DFT results

Compound & Symmetry & System & Method & Result & measured \\
\hline
potassium thulium bismuth telluride K3Tm2BiTe6 & C2/m & - & r2SCAN+rVV10 & electron effective mass for density of states calculations 1.7 m_0; effective conduction band density of states (300 K) 5.4e+19 per cm³; E_CB2 − E_CB1 0.07 eV; hole effective mass m_h* 1.7 m_0; effective hole mass for density of states calculations 3.7 m_0; valence-band effective DOS at 300 K 1.8e+20 per cm³ & - \\
W-Fe-Al compound W2Fe3Al2 & R3m & - & r2SCAN & V/N 13.3 Å3/atom & - \\
Y8Ge3Te4Se & R-3m & - & r2SCAN+rVV10 & bulk modulus B_0 69 GPa & - \\
Cu2ZnSiS4 & Pmn21 & Hg substituting for Cu, 1 in 8 & HSE06 & calculated widest DOS gap near the Fermi level E_F 1.585 eV; calculated HOMO-LUMO gap 0.000 eV & undoped Cu2ZnSiS4 (wurtz-stannite, Pmn21): band gap = 2.99 eV (indirect, E perpendicular to c, extrapolated to 0 K) \\
sodium uranium fluoride Na2UF8 & I4/mmm & Vac_Na, in the growth that favours it most & r2SCAN with HSE06 band edges & E_form at the VBM (q = 0) 2.49 eV; E_form at the VBM (q = -1) 3.91 eV & - \\
Ca3AsCl3 & Pm-3m & at 600 K & r2SCAN+rVV10 & frequency below which phonons contribute 50% of κ_L in 100 nm grains 92 cm-1; frequency below which phonons contribute 90% of κ_L in 100 nm grains 168 cm-1 & - \\
neptunium plutonium nitride NpPu2N3 & Immm & - & r2SCAN & net magnetization 0.00 μ_B/atom & - \\
cobalt aluminum silicide Co2AlSi2 & P-3m1 & - & r2SCAN & reflectivity (450 nm) 37 %; reflectivity (550 nm) 38 %; reflectivity (633 nm) 43 %; reflectivity (650 nm) 44 % & - \\
rubidium yttrium plutonium sulfide Rb2YPuS4 & P2/m & - & r2SCAN+rVV10 & average partial charge on rubidium by Bader partitioning 0.80 e; average partial charge on yttrium by Bader partitioning 2.04 e; average partial charge on plutonium by Bader partitioning 1.83 e; average partial charge on sulfur by Bader partitioning -1.37 e & - \\
barium gold indium germanide Ba2Au3In4Ge & P-4m2 & - & r2SCAN & mass per unit volume 8.79 g/cc & - \\
cerium rhenium hydride CeReH9 & P6_3/mmc & - & r2SCAN & density of states at the Fermi level 0.20 per eV per atom & - \\
NdNiGe3 & Cmmm & - & r2SCAN & shear elastic modulus 71.9 GPa; Young modulus 175 GPa; Poisson ratio 0.22; mass per unit volume 7.48 g/cc; B 101 GPa; universal anisotropy index A^U 0.10 & - \\